{"compound": "MgUI6", "space_group": "C2/c", "method": "r2SCAN+rVV10", "energy above hull [meV/atom]": 0.0, "cohesive energy [eV/atom]": 3.19, "density [g/cm³]": 5.23, "formation energy with spin-orbit coupling [eV/atom]": -1.110}
{"compound": "BaAtF", "space_group": "P4/nmm", "method": "r2SCAN+rVV10", "energy above hull [meV/atom]": 0.0, "density [g/cm³]": 6.72, "formation energy with spin-orbit coupling [eV/atom]": -3.016}
{"compound": "NaLiNb2Te4", "space_group": "P-3m1", "method": "r2SCAN", "energy above hull [meV/atom]": 24, "cohesive energy [eV/atom]": 3.84, "density [g/cm³]": 6.22, "formation energy with spin-orbit coupling [eV/atom]": -0.761}
{"compound": "TlAgZrSeS2", "space_group": "P2_1/m", "method": "r2SCAN", "energy above hull [meV/atom]": 0.0, "cohesive energy [eV/atom]": 4.24, "density [g/cm³]": 6.22, "formation energy with spin-orbit coupling [eV/atom]": -1.031}
{"compound": "CsPbTaO4", "space_group": "P2_1/m", "method": "r2SCAN+rVV10", "energy above hull [meV/atom]": 126, "cohesive energy [eV/atom]": 5.69, "density [g/cm³]": 6.71, "formation energy with spin-orbit coupling [eV/atom]": -2.276}
{"compound": "In3SeCl7", "space_group": "P3m1", "method": "r2SCAN+rVV10", "energy above hull [meV/atom]": 23, "cohesive energy [eV/atom]": 3.13, "density [g/cm³]": 3.84}
{"compound": "Mn3Fe3Te2O16", "space_group": "P1", "method": "r2SCAN+U", "energy above hull [meV/atom]": 106, "density [g/cm³]": 5.07, "formation energy with spin-orbit coupling [eV/atom]": -1.507}
{"compound": "Na3GaP2", "space_group": "Ibam", "method": "r2SCAN", "energy above hull [meV/atom]": 0.0, "cohesive energy [eV/atom]": 2.68, "density [g/cm³]": 2.46}
{"compound": "CaCuF4", "space_group": "Cmc2_1", "method": "r2SCAN", "energy above hull [meV/atom]": 92, "cohesive energy [eV/atom]": 4.55, "density [g/cm³]": 3.87}
{"compound": "CsBaPS4", "space_group": "Pnma", "method": "r2SCAN+rVV10", "energy above hull [meV/atom]": 0.0, "cohesive energy [eV/atom]": 4.15, "density [g/cm³]": 3.59}
{"compound": "K3Sm2ErSe6", "space_group": "C2/m", "method": "r2SCAN+rVV10", "remark": "4f levels left out", "energy above hull [meV/atom]": 2, "density [g/cm³]": 5.04}
{"compound": "Li2MnSiS4", "space_group": "I-4", "method": "r2SCAN", "energy above hull [meV/atom]": 6, "cohesive energy [eV/atom]": 4.06, "density [g/cm³]": 2.33}